DFT results

At the PET-OMAD-S (machine-learned potential) level, monteponite (CdO) shows a mean linear thermal expansion coefficient at 300 K of 12.70 10⁻⁶/K, a mean Grüneisen parameter at 300 K of 1.839, a heat capacity at constant pressure at 300 K of 45.68 J/(mol K) and an entropy at 298.15 K of 57.96 J/(mol K). In experiments on CdO (Fm-3m), the linear thermal expansion coefficient is 13.2 10⁻⁶/K (293 K), the heat capacity is 43.43 J/(mol K) and the standard entropy is 54.8 J/(mol K) (fcc, 298 K).

At the PET-OMat, quasi-harmonic to first order, at constant pressure (on a structure that the potential relaxed and DFT didn't) level, AlCaLaO$_4$ (space group I4mm, no. 107) shows a heat capacity at constant pressure at 300 K by a learned potential of 144.2 J/(mol K).

At the PBEsol, harmonic level, CaPtSn (space group Pnma, no. 62) (element: Sn) shows a ratio of the lowest phonon gap's upper edge to its lower (1 if there is no gap) by PBEsol of 1, a zero-point energy by PBEsol of 23.8 meV per atom, a vibrational entropy at 298 K by PBEsol of 119.7 J/(mol K), a mean frequency of Sn's vibrations by PBEsol of 130 cm⁻¹, a mean force constant of Sn by PBEsol of 134 N/m and a root-mean-square displacement of Sn along one axis at 0 K by PBEsol of 0.0367 Å.

According to DFT-PBEsol, CSi$_5$ (space group I$\bar{4}$m2, no. 119) has a lowest optical phonon at the zone centre (negative if imaginary) of 118.7 cm⁻¹, a mean linear thermal expansion coefficient at 300 K of 1.273 10⁻⁶/K, a mean Grüneisen parameter at 300 K of 0.226, a heat capacity at constant pressure at 300 K of 114.00 J/(mol K) and an entropy at 298.15 K of 108.12 J/(mol K).

At the DFT-PBEsol level, hexagonal Ag$_2$O (space group P$\bar{3}$m1, no. 164) shows a lowest optical phonon at the zone centre (negative if imaginary) of 129.3 cm⁻¹, a mean linear thermal expansion coefficient at 300 K of 17.61 10⁻⁶/K, a thermal expansion coefficient across the c axis at 300 K of 19.93 10⁻⁶/K, a thermal expansion coefficient along the c axis at 300 K of 12.97 10⁻⁶/K, a mean Grüneisen parameter at 300 K of 2.155 and a heat capacity at constant pressure at 300 K of 73.71 J/(mol K). In experiments on Ag2O (Pn-3m), the heat capacity is 15.7 cal/(mol K) (298 K).

At the PBEsol, quasi-harmonic to first order, at constant pressure level, antiperovskite CSm3Sn shows a heat capacity at constant pressure at 300 K by PBEsol of 118.5 J/(mol K).

According to DFT-PBEsol, A15 GeMo$_3$ (space group Pm$\bar{3}$n, no. 223) has a mean linear thermal expansion coefficient at 300 K of 6.310 10⁻⁶/K, a mean Grüneisen parameter at 300 K of 1.867, a heat capacity at constant pressure at 300 K of 94.48 J/(mol K) and an entropy at 298.15 K of 113.76 J/(mol K).

According to DFT (LDA), alpha-ClCs (space group Pm$\bar{3}$m, no. 221) has a mean linear thermal expansion coefficient at 300 K of 36.34 10⁻⁶/K, a mean Grüneisen parameter at 300 K of 2.115, a heat capacity at constant pressure at 300 K of 52.36 J/(mol K) and an entropy at 298.15 K of 95.90 J/(mol K). In the lab, it shows a linear thermal expansion coefficient of 53 10⁻⁶/K (ClCs type, 313 K), a Grüneisen parameter of 1.97 (at normal volume (V/V0 = 1)), a heat capacity of 52.46 J/(mol K) (cubic) and a standard entropy of 24 cal/(mol K) (298 K).

At the DFT-PBEsol level, Mg$_3$PbS$_4$ (space group Pm$\bar{3}$m, no. 221) shows a mean linear thermal expansion coefficient at 300 K of 21.11 10⁻⁶/K, a mean Grüneisen parameter at 300 K of 2.287, a heat capacity at constant pressure at 300 K of 195.20 J/(mol K) and an entropy at 298.15 K of 260.24 J/(mol K).

At the DFT-PBEsol level, B19 Mg$_{0.5}$Cd$_{0.5}$ (MgCd) shows a mean linear thermal expansion coefficient at 300 K of 24.87 10⁻⁶/K, a mean Grüneisen parameter at 300 K of 1.957, a heat capacity at constant pressure at 300 K of 50.38 J/(mol K) and an entropy at 298.15 K of 79.72 J/(mol K). As measured, it has a heat capacity of 51.6 J/(mol K) for MgCd (298 K).

At the DFT-PBEsol level, Ga$_2$Y (space group P6/mmm, no. 191) shows an entropy at 298.15 K of 112.02 J/(mol K).

At the a learned potential, harmonic, on a structure that the potential relaxed and DFT didn't level, CdPRb (space group P6$_3$/mmc, no. 194) shows a ratio of the lowest phonon gap's upper edge to its lower (1 if there is no gap) by a learned potential of 1.91, a zero-point energy by a learned potential of 24.9 meV per atom and a vibrational entropy at 298 K by a learned potential of 125.7 J/(mol K).